compound & symmetry & system & theory & result \\
\hline
Cd5Sr & F-43m, no. 216 & - & DFT-r2SCAN & N(E) within ~0.2 eV of E_F 0.398 states/eV per atom; c11 27.57 GPa; c12 47.71 GPa; c44 8.32 GPa \\
Al4HfTi2 & I4/mmm, no. 139 & - & DFT (LDA) & N(E) within ~0.2 eV of E_F 0.750 states/eV per atom \\
NbNi2 & Cmcm, no. 63 & (001) surface, slab thickness = 11.0 Å & vdW-DF3-opt1 & N(E) within ~0.2 eV of E_F 0.652 states/eV per atom \\
Ni2P2Ti & I4/mmm, no. 139 & using the ScNi2P2 cell parameters & DFT-r2SCAN & N(E) within ~0.2 eV of E_F 0.415 states/eV per atom; free-carrier plasma energy averaged over all directions 2.909 eV; bare in-plane plasma frequency ω_p,ab 3.041 eV; bare c-axis plasma frequency ω_p,c 2.623 eV; directionally averaged resistivity–mean free path product 21.62 10⁻¹⁶ Ω m²; (ρλ)_ab 19.53 10⁻¹⁶ Ω m² \\